First-principles data

formula; space group; method; volume of the unit cell (hexagonal axes) [Å³]; number of formula units Z
F12Li6PbZn; #148; r2SCAN+rVV10; 664.8; 3